| compound | symmetry | functional | direct optical absorption onset E_onset at 1 μm⁻¹ [eV] | calculated absorption threshold measured from the band-gap energy [eV] | direct optical absorption onset E_onset at 10 μm⁻¹ [eV] | α at 589 nm (direct transitions only) [per μm] | maximum theoretical PV efficiency for a 0.5-micrometer-thick absorber (direct absorption only) [%] |
|---|---|---|---|---|---|---|---|
| Yb2Zn(SO4)2(TeO3)2 | P-1 | r2SCAN shifted to the HSE06 gap | 4.53 | 0.06 | 5.12 | 0.00 | 0.0 |